Simulation summary

With r2SCAN+rVV10, we obtain for a Cu(001) coating on LiYF4(101) (scheelite structure) an equilibrium interfacial distance d_0 of 1.91 Å.
Calculations on a Ru(0001) coating on LaScO3(100) (orthorhombic perovskite structure) with r2SCAN+rVV10 yield an equilibrium interfacial distance d_0 of 1.62 Å.
With r2SCAN+rVV10, we obtain for an Ag(111) coating on BP(110) (zinc blende structure) an equilibrium interfacial distance d_0 of 2.11 Å.
With r2SCAN+rVV10, we obtain for Pt(001) on C(001) (diamond structure) an equilibrium interfacial distance d_0 of 1.87 Å.
Calculations on Os(0001) on BeAl2O4(100) (olivine structure) with r2SCAN+rVV10 yield an equilibrium interfacial distance d_0 of 2.11 Å.
With r2SCAN+rVV10, we obtain for a Ta(110) coating on MgF2(100) (rutile structure) an equilibrium interfacial distance d_0 of 2.05 Å.
With r2SCAN+rVV10, we obtain for a Rh(111) coating on Mg-terminated KMgF3(001) (cubic perovskite structure) an equilibrium interfacial distance d_0 of 2.53 Å.
With r2SCAN+rVV10, we obtain for a Mo(110) coating on TiO2(110) (rutile structure) an equilibrium interfacial distance d_0 of 1.37 Å.
With r2SCAN+rVV10, we obtain for a Rh(001) coating on YF3(111) (β-YF3 structure) an equilibrium interfacial distance d_0 of 2.12 Å.
Calculations on the InSe monolayer/TaN(100) interface with r2SCAN+rVV10 (remark: the sheet didn't stay whole) yield a monolayer–substrate separation of 2.60 Å and a work function Φ of the contact of 3.13 eV.
Calculations on a Co(0001) coating on Al-terminated LiAlO2(101) (γ-LiAlO2 structure) with r2SCAN+rVV10 yield an equilibrium interfacial distance d_0 of 1.59 Å.
With r2SCAN+rVV10, we obtain for a La(001) coating on GaN(11−20) (wurtzite structure) an equilibrium interfacial distance d_0 of 2.17 Å.